Calculated properties

When rhombohedral FeIn(BO3)2 (2-1-16) (space group R-3) (outermost layer O, subsurface B, O, O, O, FeIn and O) is calculated with r2SCAN+U, the outward shift δz of outer O atoms with respect to mid-slab is -1.69 Å. When the (100) surface of half-Heusler YPdSb (space group F-43m) (ending in half a plane of Pd over YSb) is calculated with r²SCAN, the outward shift δz of outer Pd atoms with respect to mid-slab is -0.44 Å. We ran r²SCAN on the (001) surface of LaGe5 (space group Immm) (ending in 2 Ge over LaGe) and found that its outward shift δz of outer Ge atoms with respect to mid-slab is -0.04 Å. We ran r²SCAN on CaF2-type CoSi2 (100) (outermost layer a half layer of Co, subsurface 2 Si) and found that its outward shift δz of outer Co atoms with respect to mid-slab is -0.16 Å. We ran r²SCAN on rhombohedral ordered Ca2Ge0.5Si0.5 (01-12) (space group R-3m) (outermost layer 2 Ca, subsurface GeSi) and found that its outward shift δz of outer Ca atoms with respect to mid-slab is -0.03 Å. When tetragonal Sr2Cu3O4Br2 (103) (space group I4/mmm) (outermost layer a half layer of Cu, subsurface O2Br) is calculated with r²SCAN, the outward shift δz of outer Cu atoms with respect to mid-slab is 0.06 Å. We ran r²SCAN on orthorhombic RuSbAs (010) (space group Pmn21) (outermost layer As, subsurface Ru) and found that its outward shift δz of outer As atoms with respect to mid-slab is 0.01 Å. When B2 AuZn (100) (outermost layer a half layer of Au, subsurface Zn) is calculated with r²SCAN, the outward shift δz of outer Au atoms with respect to mid-slab is -0.14 Å. We ran r²SCAN on tetragonal ThCo2Sn2 (100) (space group P4/nmm) (outermost layer ThCo2Sn2, subsurface ThCo2Sn2) and found that its outward shift δz of outer Th atoms with respect to mid-slab is -0.34 Å. When tetragonal Ta4MoFe (001) (space group P4/mmm) (outermost layer a half layer of Fe, subsurface Ta) is calculated with r²SCAN, the outward shift δz of outer Fe atoms with respect to mid-slab is -0.20 Å. We ran r²SCAN on the (100) surface of KBaAsO4 (space group Pnma) (ending in Ba (out of BaO) over O (out of BaO), K, O, 2 O, As, As, 2 O, O, K, BaO, BaO and K) and found that its outward shift δz of outer Ba atoms with respect to mid-slab is -0.15 Å. We ran r²SCAN on double perovskite La2ZnTiO6 (001) (outermost layer a half layer of La2O2, subsurface 2 O, ZnTi, 2 O and La2O2) and found that its outward shift δz of outer La atoms with respect to mid-slab is 0.02 Å and its outward shift δz of outer O atoms with respect to mid-slab is 0.17 Å.